First-principles data

Within r2SCAN with HSE06 band edges, interstitial Li in 6H-SiC (space group P63mc) is found to have an ε(+/0) − E_v of 2.83 eV and an E_c − ε(+/0) of 0.08 eV.
Within GW (G₀W₀@HSE06), Sr2NbVO6 (space group I4/m) is found to have a theoretical minimum vertical gap between the valence and conduction bands of 2.01 eV, a theoretical E_g (with SOC) of 1.92 eV, a quasiparticle residue at the top of the valence band of 0.73 and a renormalisation factor Z at the conduction-band minimum of 0.78.
C1 Rh3 Sm1 (space group Pm3̄m) was studied in r2SCAN, where its superconducting transition temperature for μ* = 0.10 without 4f moments equals 0.00 K and its superconducting transition temperature for μ* = 0.16 without 4f moments equals 0.00 K.
Al7 Cu16 Er6 (space group Fm3̄m) was studied in r2SCAN (remark: 4f moments left out), where its net spin moment equals 0.00 μ_B/atom.
Se4 Te1 Zr1 (space group C2/m) was studied in r2SCAN+rVV10, where its b-axis electron effective mass equals 0.15 m₀, its effective mass of electrons at an angle of 13° to the normal of the ab plane equals 0.18 m₀ and its effective electron mass at 13° to the a direction equals 0.77 m₀.
C1 Hf4 N3 (space group Pmmm) was studied in r2SCAN, where its DOS near E_F (about ±0.2 eV) equals 0.277 states/eV per atom, its G_VRH equals 185.9 GPa, its Young's modulus E in the Hill approximation equals 456.5 GPa, its ν (Hill average) equals 0.228, its polycrystalline longitudinal elastic wave velocity v_l equals 6.229 km/s and its speed of sound (shear waves, polycrystal) equals 3.697 km/s.
Al7 Ti1 (space group P2/m) was studied in HSE06 (remark: doubtful: it includes the strain energy of another functional's geometry), where its ΔH_f equals -0.13 eV/atom.
Ni3 Si1 V2 (space group R3̄m) was studied in r2SCAN+SOC, where its orbital contribution to the V magnetic moment with spins oriented along the c axis equals -0.009 μB, its orbital contribution to the Ni magnetic moment with spins oriented along the c axis equals 0.005 μB, its V orbital moment for magnetization along the a axis equals -0.006 μB and its Ni orbital moment for magnetization along the a axis equals 0.005 μB.
L21 Co₂MnSn was studied in PBEsol+DMFT at 600 K with a fixed double counting, where its percentage of magnetic-ion-derived states at the poorer edge of the DMFT gap E_g, reported as 0 if E_g is zero or set by a wide band equals 0.00 % and its average long-lived magnetic moment of the Mn atoms from DMFT equals 3.56 μB.
the Sb1 Te3 Y4 (100) surface (space group I4/mmm) was studied in r2SCAN+rVV10, where its work function Φ equals 3.26 eV.
KCe2S4 (space group Pnma) was studied in r2SCAN+rVV10, where its average QTAIM charge of K equals 0.82 e, its average QTAIM charge of Ce equals 1.97 e and its average QTAIM charge of S equals -1.19 e.
Ir1 Nb2 O8 Ru1 (space group Imm2) was studied in HSE06, where its maximum local spin moment equals 0.807 μB.
Ca6 Co1 N5 (space group P6₃/mcm) was studied in HSE06, where its high-frequency dielectric constant equals 5.14, its refractive index equals 2.27, its refractive index anisotropy (Δn) equals 0.218, its below-gap reflectance equals 0.150 and its α_e equals 28.1 Å³ per formula unit.
Within r2SCAN with HSE06 band edges, a H substitutional on O in bixbyite In₂O₃ (in the growth that favours it most) (remark: further charges may be stable) is found to have a defect formation energy at the valence band maximum (q = +1) of -1.39 eV and a defect formation energy at the valence band maximum (q = 0) of 1.18 eV.
ordered Sr₀.₅Ca₀.₅NiIn₂ (space group Amm2) was studied in r2SCAN, where its reflectivity (450 nm) equals 53 %, its reflectivity (550 nm) equals 51 %, its reflectivity (633 nm) equals 48 % and its reflectivity (650 nm) equals 48 %.
Au4 Cu3 Ti1 (space group Pmma) was studied in r2SCAN, where its principal component of the electric field gradient at the titanium site equals -0.07 ×10²¹ V/m², its magnitude of the Ti quadrupole coupling constant equals 0.421 MHz and its max. NQR freq. (Ti) equals 0.090 MHz.